Ca2AlVO6 (space group Fm-3m)
functional: AM05
cell volume V (Z = 4): 413.9 Å³

NaZnAs (space group P-6m2)
functional: DFT (PBEsol)
cell volume V (Z = 1): 67.18 Å³

Sn2Hg3Se2Te3 (space group Imm2)
functional: DFT (r2SCAN)
cell volume V (20 atoms): 555.7 Å³

Cu2CdSiSe2S2 (space group C2)
functional: DFT (r2SCAN)
cell volume V: 329.9 Å³
number of atoms in the cell: 16
volume per atom: 20.62 Å³

TiFe4Ir (space group F-43m)
functional: rVV10
cell volume V: 302.5 Å³
number of formula units Z: 4
volume per atom: 12.60 Å³

ThScAs2 (space group P4/mmm)
functional: SCAN
cell volume V (Z = 1): 97.79 Å³

PbSnSSe (space group P4/mmm)
functional: PET-OMAD-S (machine-learned potential)
cell volume V: 104.3 Å³
number of formula units Z: 1

Ca2RhZnO6 (space group C2/m)
functional: PET-OMat-S (machine-learned potential)
cell volume V (20 atoms): 238.6 Å³

TmAu (space group Pm-3m)
functional: DFT (PBE)
cell volume V (Z = 1): 47.04 Å³

Ga2Al2As3Sb (space group C2)
functional: rev-vdW-DF2
cell volume V: 402.8 Å³
number of formula units Z: 2

LiZn2BO4 (space group Pmn2_1)
functional: DFT (r2SCAN)
cell volume V: 151.7 Å³
number of atoms in the cell: 16
volume per atom: 9.480 Å³

BaSrZn4O6 (space group C2/m)
functional: rigid-ion Morse (force field)
remark: doubtful: it relaxed to a cell whose proportions differ from the given one's by over 8%
cell volume V: 313.7 Å³
number of formula units Z: 2
volume per atom: 13.07 Å³